When CF4 (#121) is calculated with r2SCAN+rVV10, the total magnetic moment per formula unit is 0.00 μB.

We ran DFT (r2SCAN) on Rb2KMnF7 (#127) (remark: another spin order may be lower) and found that its total magnetic moment per formula unit is 3.00 μB.

We ran DFT (r2SCAN) on K3ThSbO6 (R-3c) and found that its total spin moment per formula unit is 0.00 μB.

When Co2As (#62) is calculated with DFT-PBEsol, the net magnetic moment per formula unit is 0.31 μB.

When Gd3HfO (#115) is calculated with hybrid DFT (HSE06), the magnetic moment is 0.00 μB per formula unit.

When TiIrO4 (P-3m1) is calculated with DFT (r2SCAN) (remark: the magnetic order is undecided), the magnetic moment per formula unit is 0.19 μB.

We ran DFT (r2SCAN) on K6Li4Ba5Mg5H30 (#1) and found that its magnetic moment is 0.00 μB/formula unit.

When Y4Co3Ga (Pmm2) is calculated with WC, the net magnetic moment is 0.97 μB per formula unit.

When TlPbLuF6 (#216) is calculated with DFT (r2SCAN), the net moment is 0.00 μB per formula unit.

We ran PBEsol+SOC on Np2Pt2Tl (#127) (remark: not the ground state) and found that its net magnetic moment is 6.31 μB/formula unit.

We ran r2SCAN+rVV10 on Ba8PtTe5 (R-3m) and found that its total spin moment is 0.00 μB/formula unit.

We ran MS0 on Mn6SSeTe4 (#156) (remark: another spin order may be lower) and found that its magnetic moment is 30.0 μB per formula unit.

We ran HSE12 on Pt5NiCu4 (#123) and found that its net magnetic moment per formula unit is 1.61 μB.

When NaBa7Sr8(O2)16 (#1) is calculated with r2SCAN0 (remark: the magnetic order is undecided), the magnetic moment is 1.00 μB/formula unit.

When LaZnSnO (#129) is calculated with DFT-PBEsol, the total magnetic moment is 0.00 μB/formula unit.

When MnPdF6 (#148) is calculated with DFT (r2SCAN) (remark: the magnetic order is undecided), the magnetic moment is 1.00 μB/formula unit.